Calculated properties

r²SCAN with HSE06 band edges run on K2TiO3 in Cmcm, gallium-for-titanium substitution (Ga_Ti), in the growth that favours it most finished: formation energy with Fermi level in mid gap = 0.48 eV
r²SCAN+rVV10 with HSE06 band edges run on Bi6WO12 in R-3, tin-for-bismuth substitution (Sn_Bi), in the growth that favours it most finished: formation energy with Fermi level in mid gap = 1.08 eV